Computed values

DFT (r2SCAN) gives a pair of O_S and S_O antisite defects in MgSO4 (space group Cmcm) (charge: 0) (remark: ends as another defect, in which an exchanged atom lies far from the site that it was given) an energy to exchange two nearby atoms of 11.45 eV.
DFT (r2SCAN) predicts that a pair of Ca_Rh and Rh_Ca antisite defects in post-perovskite CaRhO3 (charge: 0) has an energy to exchange two nearby atoms of 3.59 eV.
r2SCAN+rVV10 gives Mo and W on each other's sites in WMo3S8 (space group P-6m2) (charge: 0) an energy to exchange two nearby atoms of -0.04 eV.
DFT (r2SCAN) predicts that Ag and Ba on each other's sites in BaAgP3O9 (space group P212121) (charge: 0) has an energy to exchange two nearby atoms of 1.11 eV.
DFT (r2SCAN) gives Cr and Nd on each other's sites in NdCrS3 (space group Pnma) (charge: 0) an energy to exchange two nearby atoms of 4.01 eV.
DFT (r2SCAN) predicts that a pair of Ce_In and In_Ce antisite defects in Ce3In (space group Pm-3m) (charge: 0) has an energy to exchange two nearby atoms of 1.73 eV.
DFT (r2SCAN) gives a pair of Ba_W and W_Ba antisite defects in Ba2WO5 (space group Pnma) (charge: 0) an energy to exchange two nearby atoms of 6.90 eV.
r2SCAN+rVV10 gives Ge and Te on each other's sites in Ge2Te3 (space group P-31m) (charge: 0) (remark: ends as another defect, in which an exchanged atom lies far from the site that it was given) an energy to exchange two nearby atoms of 0.90 eV.
DFT (r2SCAN) predicts that a pair of Er_Si and Si_Er antisite defects in Er2Si2O7 (space group C2/m) (charge: 0) has an energy to exchange two nearby atoms of 4.34 eV.
DFT (r2SCAN) predicts that a pair of Mo_Zr and Zr_Mo antisite defects in ZrMoSi (space group Pnma) (charge: 0) has an energy to exchange two nearby atoms of 1.62 eV.
DFT (r2SCAN) predicts that Bi and Nd on each other's sites in Nd2BiO2 (space group I4/mmm) (charge: 0) (remark: ends as another defect, in which an exchanged atom lies far from the site that it was given) has an energy to exchange two nearby atoms of 6.23 eV.
DFT (r2SCAN) gives a pair of Si_W and W_Si antisite defects in tetragonal WSi2 (charge: 0) an energy to exchange two nearby atoms of 6.08 eV.